Se₅Te (space group C2, #5) by PBE+D3(BJ) => cell volume 307.6 Å³, number of atoms in the cell 12
ZrTa3 (space group Fm-3m) by sX-LDA => cell volume (Z = 4) 290.9 Å³, volume per atom 18.18 Å³
calcium ferrite-type Al₂CaO₄ by DFT (PBEsol) => cell volume (Z = 4) 263.2 Å³
GaIn2N3 (space group P3m1) by PET-OMAD-S (machine-learned potential) => cell volume (Z = 2) 169.8 Å³
antifluorite Mg2Ge (space group Fm-3m) by r²SCAN+rVV10 => cell volume (12 atoms) 256.3 Å³
O₅P₂ (space group Pmn2₁, #31) by r²SCAN+rVV10 => cell volume 193.1 Å³, number of formula units Z 2, volume per atom 13.79 Å³
Al₂Ga₅InP₈ (space group R3m, #160) by GFN1-xTB (tight binding) => cell volume (hexagonal axes, 48 atoms) 1081 Å³
Nb4W2AgCu (space group R-3m) by SevenNet-0 (machine-learned potential) => cell volume (hexagonal axes) 405.0 Å³, number of formula units Z 3
tetragonal O₃SnSr (space group I4/mcm, #140) by SevenNet-l3i5+D3(BJ) (machine-learned potential) => cell volume (20 atoms) 270.1 Å³
Ta2CP (space group P63/mmc) by DFT (r2SCAN) => cell volume 107.8 Å³, number of formula units Z 2
PbSSrTe (space group R3m, #160) by MACE-MPA-0 (machine-learned potential) => cell volume (hexagonal axes) 385.8 Å³, number of formula units Z 3
GeRuV (space group P6̄m2, #187) by PET-MAD-S 1.6 (machine-learned potential) => cell volume (3 atoms) 41.86 Å³
HfS₂ (space group Pca2₁, #29) by MACE-MPA-0 (machine-learned potential) => cell volume 237.9 Å³, number of formula units Z 4
MgSbSr (space group I4/mmm, #139) by PBEsol+D3 => cell volume 337.4 Å³, number of atoms in the cell 12
zinc blende SZn (space group F4̄3m, #216) by PET-OMAD-S (machine-learned potential) => cell volume 153.8 Å³, number of formula units Z 4
Fe₅Zr (space group F4̄3m, #216) by DFT (r2SCAN) => cell volume (24 atoms) 325.2 Å³
K2Pt4H (space group R3m) by DFT (r2SCAN) => cell volume (hexagonal axes, Z = 3) 366.0 Å³
CrMoN2 (space group Pmm2) by SevenNet-0 (machine-learned potential) => cell volume (Z = 1) 37.77 Å³
MoO₆W (space group P4mm, #99) by PET-OMAD-S (machine-learned potential) => cell volume 111.5 Å³, number of formula units Z 1
Ac₂CrFeO₆ (space group P4/mmm, #123) by r²SCAN+U => cell volume 124.3 Å³, number of atoms in the cell 10, volume per atom 12.43 Å³
Co₅MgTi₄ (space group P4/mmm, #123) by DFT (r2SCAN) => cell volume 134.4 Å³, number of atoms in the cell 10, volume per atom 13.44 Å³
Ge₃InN₅ (space group Pna2₁, #33) by DFT (r2SCAN) => cell volume (Z = 4) 475.9 Å³
Pd2Ga2Ge (space group P-3m1) by r²SCAN+D3(BJ)-ATM => cell volume 81.64 Å³, number of atoms in the cell 5, volume per atom 16.33 Å³
Al₂BiFO₅Pb (space group P4₂/m, #84) by DFT (r2SCAN) => cell volume 517.6 Å³, number of formula units Z 4, volume per atom 12.94 Å³